Calculated properties

When hexagonal NdPdAs (P63/mmc) is calculated with r²SCAN with spin–orbit coupling (remark: The undoped crystal's own electrons and holes change the coefficient by 10 μV/K or more up to 10²⁰ per cm³ at 300 K, up to 10²¹ at 600 K and up to 10²¹ at 900 K, and the second set's often at heavier doping and lower temperature too. Those values, of which some even have their sign reversed, hang on the overlap, and on giving electrons and holes the same relaxation time. r2SCAN can close a real gap. In the DFT code and without spin-orbit coupling, HSE06 gives these bands no gap), the undoped Seebeck coefficient at 300 K is -7 uV/K, the undoped Seebeck coefficient at 600 K is -13 uV/K and the undoped Seebeck coefficient at 900 K is -15 uV/K.